| Compound | Symmetry | Theory | Remark | Result |
|---|---|---|---|---|
| Sn2STe | R-3m | DFT-PBEsol | - | cell volume V (hexagonal axes) 325.3 Å³; number of formula units Z 3; volume per atom 27.11 Å³ |
| La2NiPtGa4Al8 | I4/mmm | r2SCAN+rVV10 | - | cell volume V (Z = 2) 584.3 Å³; volume per atom 18.26 Å³ |
| As2Au4Ba | C2/m, #12 | r2SCAN+SOC | - | cell volume V (Z = 2) 344.5 Å³ |
| Bi4S5Te | C2/m, #12 | PBE+D3(BJ) | - | cell volume V 535.9 Å³; number of formula units Z 2; volume per atom 26.80 Å³ |
| AlNi2Ti | Fm-3m, #225 | DFT-PBE | - | cell volume V (Z = 4) 205.3 Å³ |
| CsF6Rb2Y | Fm-3m, #225 | SevenNet-0 (machine-learned potential) | - | cell volume V (40 atoms) 998.0 Å³; volume per atom 24.95 Å³ |
| Au3S3Y | Im-3, #204 | r2SCAN+rVV10 | - | cell volume V 1300 Å³; number of atoms in the cell 56; volume per atom 23.22 Å³ |
| CaLa2TiO6 | C2/m | DFT-PBEsol | - | cell volume V 266.4 Å³; number of formula units Z 2; volume per atom 13.32 Å³ |
| BiHf2KO6 | Amm2, #38 | PET-OMAD-S (machine-learned potential) | - | cell volume V (Z = 2) 279.0 Å³ |
| AlCaCuSe3 | Cm, #8 | DFT-PBEsol | - | cell volume V (12 atoms) 298.9 Å³ |
| IrTeF7 | P21/c | r2SCAN+rVV10 | - | cell volume V (36 atoms) 537.1 Å³ |
| CsNiO2 | I-42d, #122 | r2SCAN+U | - | cell volume V (16 atoms) 281.9 Å³ |
| alpha-AgGaO2 | R-3m | MACE-MPA-0 (machine-learned potential) | - | cell volume V (hexagonal axes, Z = 3) 150.7 Å³ |
| CsSnI3 | R-3m | DFT (r2SCAN) | - | cell volume V (hexagonal axes) 722.1 Å³; number of atoms in the cell 15 |
| chalcopyrite ZnSnAs2 | I-42d | PET-OMat-S (machine-learned potential) | - | cell volume V 421.4 Å³; number of formula units Z 4 |
| AlAs4B3 | P-6m2, #187 | PBE+D3(BJ) | - | cell volume V 158.4 Å³; number of formula units Z 1; volume per atom 19.80 Å³ |
| Pt4Ti3 | I4/mmm, #139 | PET-MAD-S 1.6 (machine-learned potential) | - | cell volume V 223.7 Å³; number of formula units Z 2; volume per atom 15.98 Å³ |
| Cs2Mo7O22 | C2/c, #15 | DFT (r2SCAN) | - | cell volume V 1960 Å³; number of atoms in the cell 124 |
| BiO5RbSr2 | Immm, #71 | DFT-PBEsol | - | cell volume V 306.8 Å³; number of atoms in the cell 18 |
| N5NbTa2V2 | P3m1, #156 | r2SCAN+SOC | - | cell volume V (10 atoms) 99.49 Å³; volume per atom 9.949 Å³ |
| Pt3Zn7 | Im-3m | DFT (r2SCAN) | - | cell volume V 679.9 Å³; number of formula units Z 4 |
| In2LaNi4Y | P-6m2, #187 | PET-OMat-S (machine-learned potential) | - | cell volume V (Z = 1) 150.6 Å³; volume per atom 18.82 Å³ |
| CrCuO4Ti | C2/m, #12 | r2SCAN+U | - | cell volume V 361.8 Å³; number of atoms in the cell 28 |
| AgO4Re | I41/a, #88 | DFT (r2SCAN) | - | cell volume V 334.3 Å³; number of formula units Z 4 |
| As3B2Ga2N | Amm2, #38 | optB88-vdW | - | cell volume V 257.6 Å³; number of formula units Z 2 |
| Ba2Ni3 | P-3m1 | DFT-PBEsol | - | cell volume V (Z = 1) 133.4 Å³ |
| CaAuGa2Al | Imm2 | DFT (r2SCAN) | - | cell volume V (Z = 2) 196.3 Å³ |
| Fe3Mo | I4/mmm, #139 | DFT-PBEsol | doubtful | cell volume V (8 atoms) 90.76 Å³; volume per atom 11.34 Å³ |
| Al5W | R-3c, #167 | MS1 | - | cell volume V (hexagonal axes) 549.4 Å³; number of atoms in the cell 36; volume per atom 15.26 Å³ |
| Br7IrPt | Pnma, #62 | r2SCAN+rVV10 | - | cell volume V 1937 Å³; number of formula units Z 8 |
| IrNiSi4 | P4/mmm, #123 | OFR2 | - | cell volume V (Z = 1) 84.62 Å³; volume per atom 14.10 Å³ |
| GaSc2Te | I41/amd, #141 | DFT (r2SCAN) | - | cell volume V (Z = 8) 722.9 Å³; volume per atom 22.59 Å³ |